DFT results

formula, space group, functional, remark, result
Cu3NbS2Se2, No. 35, r²SCAN+SOC, -, intrinsic a-axis conductivity normalised by the relaxation time τ at 900 K 0.00055 ×10¹⁸ per Ω m s; ratio of b-axis electrical conductivity to relaxation time at 900 K without doping 0.00051 ×10¹⁸ per Ω m s; ratio of c-axis electrical conductivity to relaxation time at 900 K without doping 0.00050 ×10¹⁸ per Ω m s
O9RhV3, No. 15, r²SCAN+SOC, "The undoped crystal's own electrons and holes change the coefficient by 10 μV/K or more up to 10¹⁹ per cm³ at 900 K, and the second set's often at heavier doping and lower temperature too. Those values, of which some even have their sign reversed, hang on the gap, and on giving electrons and holes the same relaxation time. r2SCAN usually makes a gap too narrow. HSE06 gives these bands a gap of 2.19 eV", electrical conductivity per relaxation time σ/τ of the undoped material in its most conductive direction at 600 K 0.0012 ×10¹⁸ per Ω m s; electrical conductivity per relaxation time σ/τ of the undoped material in its most conductive direction at 900 K 0.041 ×10¹⁸ per Ω m s; undoped σ/τ along the second-best conducting axis at 600 K 0.00070 ×10¹⁸ per Ω m s; undoped σ/τ along the second-best conducting axis at 900 K 0.023 ×10¹⁸ per Ω m s; smallest eigenvalue of the σ/τ tensor at zero doping and 600 K 0.00066 ×10¹⁸ per Ω m s; smallest eigenvalue of the σ/τ tensor at zero doping and 900 K 0.023 ×10¹⁸ per Ω m s
BaGa2Te4, Cccm, r²SCAN+SOC, "The undoped crystal's own electrons and holes change the coefficient by 10 μV/K or more up to 10¹⁸ per cm³ at 600 K and up to 10¹⁹ at 900 K, and the second set's often at heavier doping and lower temperature too. Those values, of which some even have their sign reversed, hang on the gap, and on giving electrons and holes the same relaxation time. r2SCAN usually makes a gap too narrow. HSE06 gives these bands a gap of 0.95 eV", 300 K conductivity-to-relaxation-time ratio (undoped) 1.1e-05 ×10¹⁸ per Ω m s; 600 K conductivity-to-relaxation-time ratio (undoped) 0.012 ×10¹⁸ per Ω m s; 900 K conductivity-to-relaxation-time ratio (undoped) 0.16 ×10¹⁸ per Ω m s
AgO8RhS2, No. 12, r²SCAN+SOC, -, 900 K conductivity-to-relaxation-time ratio (undoped) 0.0010 ×10¹⁸ per Ω m s
CoSc7Cl12, R-3, r²SCAN+SOC, "The undoped crystal's own electrons and holes change the coefficient by 10 μV/K or more up to 10¹⁹ per cm³ at 300 K, up to 10²¹ at 600 K and up to 10²¹ at 900 K, and the second set's often at heavier doping and lower temperature too. Those values hang on the gap, and on giving electrons and holes the same relaxation time. r2SCAN usually makes a gap too narrow. HSE06 gives these bands a gap of 0.65 eV", intrinsic a-axis conductivity normalised by the relaxation time τ at room temperature 0.11 ×10¹⁸ per Ω m s; intrinsic a-axis conductivity normalised by the relaxation time τ at 600 K 1.3 ×10¹⁸ per Ω m s; intrinsic a-axis conductivity normalised by the relaxation time τ at 900 K 2.7 ×10¹⁸ per Ω m s; ratio of c-axis electrical conductivity to relaxation time at room temperature without doping 0.11 ×10¹⁸ per Ω m s; ratio of c-axis electrical conductivity to relaxation time at 600 K without doping 1.2 ×10¹⁸ per Ω m s; ratio of c-axis electrical conductivity to relaxation time at 900 K without doping 2.7 ×10¹⁸ per Ω m s
BCu2InSe4, No. 82, r²SCAN+SOC, "The undoped crystal's own electrons and holes change the coefficient by 10 μV/K or more up to 10¹⁸ per cm³ at 900 K, and the second set's often at heavier doping and lower temperature too. Those values hang on the gap, and on giving electrons and holes the same relaxation time. r2SCAN usually makes a gap too narrow. HSE06 gives these bands a gap of 1.63 eV", 600 K conductivity-to-relaxation-time ratio (undoped) 0.00097 ×10¹⁸ per Ω m s; 900 K conductivity-to-relaxation-time ratio (undoped) 0.036 ×10¹⁸ per Ω m s
I3La3Ru, No. 11, r²SCAN+SOC, "The undoped crystal's own electrons and holes change the coefficient by 10 μV/K or more up to 10²⁰ per cm³ at 300 K, up to 10²⁰ at 600 K and up to 10²¹ at 900 K, and the second set's often at heavier doping and lower temperature too. Those values hang on the overlap, and on giving electrons and holes the same relaxation time. r2SCAN can close a real gap. HSE06 gives these bands a gap of 0.14 eV", 300 K conductivity-to-relaxation-time ratio (undoped) 11 ×10¹⁸ per Ω m s; 600 K conductivity-to-relaxation-time ratio (undoped) 22 ×10¹⁸ per Ω m s; 900 K conductivity-to-relaxation-time ratio (undoped) 29 ×10¹⁸ per Ω m s
germanium diarsenide, No. 55, r²SCAN+SOC, "The undoped crystal's own electrons and holes change the coefficient by 10 μV/K or more up to 10¹⁸ per cm³ at 900 K, and the second set's often at heavier doping and lower temperature too. Those values hang on the gap, and on giving electrons and holes the same relaxation time. r2SCAN usually makes a gap too narrow. HSE06 gives these bands a gap of 1.24 eV", 600 K conductivity-to-relaxation-time ratio (undoped) 0.00060 ×10¹⁸ per Ω m s; 900 K conductivity-to-relaxation-time ratio (undoped) 0.027 ×10¹⁸ per Ω m s